Calculated properties

crystal & space group & case & experimental value & functional & result \\
\hline
Mg5NiB2 & I4/mcm & no spin & - & DFT-r2SCAN & D$_{calc}$ 2.77 g/cm³; cohesive energy 3.14 eV atom⁻¹; electronic DOS g(E$_{F}$) 0.261 per eV per atom \\
elemental rubidium & Im-3m & - & density 1.532 g/cm³ (body-centered cubic), a = 5.71 Å (bcc, 298 K) & DFT-PBEsol & D$_{calc}$ 1.647 g/cm³; mean nearest-neighbour distance 4.820 Å; a 5.565 Å; avg. NN distance at the Rb site (8 neighbors) 4.820 Å \\
CNI & R3m & - & - & r2SCAN+D4 & D$_{calc}$ 3.27 g/cm³; E$_{compound}$ − E$_{competing}$ phases 595 meV/atom \\
SrCu$_{4}$Ag & Cmmm & - & - & DFT-r2SCAN & D$_{calc}$ 7.41 g/cm³; E$_{compound}$ − E$_{competing}$ phases 33 meV/atom; cohesive energy 3.44 eV atom⁻¹; electronic DOS g(E$_{F}$) 0.41 per eV per atom \\
K4OBr2 & C2/m & - & - & r2SCAN+rVV10 & D$_{calc}$ 2.64 g/cm³; cohesive energy 2.96 eV atom⁻¹ \\
K$_{8}$Sb$_{2}$O$_{9}$ & C2/m & - & - & DFT-r2SCAN & D$_{calc}$ 3.02 g/cm³; cohesive energy 3.60 eV atom⁻¹ \\
lithium manganese dioxide & P1 & - & LiMnO2 (orthorhombic, Pmmn): density 4.2 g/cm³ & DFT-r2SCAN & D$_{calc}$ 4.36 g/cm³; E$_{compound}$ − E$_{competing}$ phases 33 meV/atom; cohesive energy 4.78 eV atom⁻¹ \\
Na$_{2}$RuNbO$_{6}$ & R-3 & - & - & r2SCAN+rVV10 & D$_{calc}$ 4.53 g/cm³; E$_{compound}$ − E$_{competing}$ phases 7 meV/atom; cohesive energy 5.38 eV atom⁻¹ \\
Sc$_{2}$O$_{2}$(SO$_{4}$) & I-42m & - & - & DFT-r2SCAN & D$_{calc}$ 3.73 g/cm³; E$_{compound}$ − E$_{competing}$ phases 94 meV/atom; cohesive energy 5.87 eV atom⁻¹ \\
Co2Ni5Si & I4/mmm & - & - & DFT-r2SCAN & D$_{calc}$ 8.65 g/cm³; cohesive energy 4.86 eV atom⁻¹; electronic DOS g(E$_{F}$) 0.71 per eV per atom \\
WMoTe$_{3}$Se & Pm & - & - & optB86b-vdW & D$_{calc}$ 8.48 g/cm³; E$_{compound}$ − E$_{competing}$ phases 28 meV/atom \\
MgWPt6 & Fm-3m & - & - & DFT-r2SCAN & D$_{calc}$ 18.89 g/cm³; cohesive energy 5.94 eV atom⁻¹; electronic DOS g(E$_{F}$) 0.67 per eV per atom \\
LiMnF$_{4}$ & P2$_{1}$/c & - & - & DFT-PBE & D$_{calc}$ 3.31 g/cm³; E$_{compound}$ − E$_{competing}$ phases -6 meV/atom; cohesive energy 4.32 eV atom⁻¹ \\
RhCuZn$_{2}$ & I4/mmm & - & - & DFT-r2SCAN & D$_{calc}$ 9.56 g/cm³; cohesive energy 3.39 eV atom⁻¹; electronic DOS g(E$_{F}$) 0.25 per eV per atom \\
Cs3Pd3Tl4 & R-3m & - & - & DFT-r2SCAN & D$_{calc}$ 5.25 g/cm³; E$_{compound}$ − E$_{competing}$ phases 172 meV/atom; cohesive energy 2.31 eV atom⁻¹; electronic DOS g(E$_{F}$) 0.69 per eV per atom \\
CaYPtZn & F-43m & - & - & DFT-PBEsol & D$_{calc}$ 7.70 g/cm³; electronic DOS g(E$_{F}$) 0.63 per eV per atom \\
VCrMnAl & F-43m & - & - & DFT-r2SCAN & D$_{calc}$ 5.86 g/cm³; E$_{compound}$ − E$_{competing}$ phases -20 meV/atom; cohesive energy 4.02 eV atom⁻¹; electronic DOS g(E$_{F}$) 0.10 per eV per atom \\
Nb$_{3}$B$_{3}$C & Cmcm & - & - & DFT-r2SCAN & D$_{calc}$ 7.32 g/cm³; cohesive energy 7.28 eV atom⁻¹; electronic DOS g(E$_{F}$) 0.22 per eV per atom \\
Rh$_{2}$IrPt$_{4}$Cu$_{2}$ & Immm & - & - & DFT-PBEsol & D$_{calc}$ 17.38 g/cm³; electronic DOS g(E$_{F}$) 1.22 per eV per atom \\
NaYPd$_{2}$Bi$_{2}$ & P6$_{3}$/mmc & - & - & DFT-PBEsol & D$_{calc}$ 8.94 g/cm³; electronic DOS g(E$_{F}$) 0.35 per eV per atom \\
FeIn$_{3}$O$_{6}$ & Ia-3 & - & - & r2SCAN+U & D$_{calc}$ 6.62 g/cm³; E$_{compound}$ − E$_{competing}$ phases 38 meV/atom \\
TcO$_{3}$·H$_{2}$O & Cm & - & - & DFT-r2SCAN & D$_{calc}$ 3.65 g/cm³; E$_{compound}$ − E$_{competing}$ phases 73 meV/atom; cohesive energy 4.40 eV atom⁻¹ \\
MnPdSi & Pnma & - & - & DFT-r2SCAN & D$_{calc}$ 7.41 g/cm³; E$_{compound}$ − E$_{competing}$ phases 10 meV/atom; cohesive energy 4.52 eV atom⁻¹; electronic DOS g(E$_{F}$) 0.33 per eV per atom \\
Na2GeSe3 & P21/c & - & Na2GeSe3 (monoclinic, second modification): density 3.72 g/cm³ (X-ray density) & r2SCAN+rVV10 & D$_{calc}$ 3.80 g/cm³; E$_{compound}$ − E$_{competing}$ phases -7 meV/atom; cohesive energy 3.29 eV atom⁻¹ \\